First-principles data

Crystal & Space group & Method & Remark & Result \\
\hline
Ru3Co3Cu2 & Pmm2 & PET-OMat-S (machine-learned potential) & - & unit cell volume 98.78 Å³; number of formula units Z 1; volume per atom 12.35 Å³ \\
Mg$_4$S$_2$SeTe & Amm2 & r2SCAN+rVV10 & - & unit cell volume 413.4 Å³; number of formula units Z 2 \\
Cs2RbAlAs2 & Ibam & r2SCAN+rVV10 & - & unit cell volume (24 atoms) 846.0 Å³ \\
Ir$_2$NiAu$_2$ & R$\bar{3}$m & HSE & - & unit cell volume (hexagonal axes) 224.9 Å³; number of atoms in the cell 15 \\
TaNb$_3$Sn$_2$ & Amm2 & PET-OMat-S (machine-learned potential) & - & unit cell volume 232.4 Å³; number of formula units Z 2 \\
CaIn$_2$SnN$_4$ & Pmn2$_1$ & r2SCAN+rVV10 & - & unit cell volume 254.7 Å³; number of atoms in the cell 16; volume per atom 15.92 Å³ \\
TiRuPt & P63/mmc & PET-OMAD-S (machine-learned potential) & - & unit cell volume 87.00 Å³; number of formula units Z 2; volume per atom 14.50 Å³ \\
NbCu$_2$Al & P4/mmm & PET-OMat-S (machine-learned potential) & - & unit cell volume 56.30 Å³; number of formula units Z 1; volume per atom 14.08 Å³ \\
NbMo$_4$Pt$_2$Cu & P$\bar{4}$m2 & MACE-MPA-0 (machine-learned potential) & - & unit cell volume 125.7 Å³; number of atoms in the cell 8 \\
NiPtCu$_8$ & P4/m & r2SCAN+rVV10 & - & unit cell volume (10 atoms) 116.2 Å³; volume per atom 11.62 Å³ \\
CsKNpS$_3$ & C2/c & r2SCAN+rVV10 & - & unit cell volume 811.4 Å³; number of formula units Z 4 \\
Pb$_9$Te$_2$Se & C2/m & GGA-PBEsol & doubtful: it relaxed to a cell whose proportions differ from the given one's by over 8% & unit cell volume (24 atoms) 750.5 Å³ \\
rutile niobium(IV) oxide & - & LDA & - & unit cell volume (6 atoms) 68.64 Å³ \\
YGa2 & P6/mmm & GGA-PBE & - & unit cell volume (Z = 1) 63.36 Å³ \\
LaLiSe2 & R-3m, No. 166 & AM05 & - & unit cell volume (hexagonal axes) 305.9 Å³; number of formula units Z 3 \\
Ti$_5$VRhNi & Pmm2 & HSE & - & unit cell volume (8 atoms) 118.2 Å³; volume per atom 14.78 Å³ \\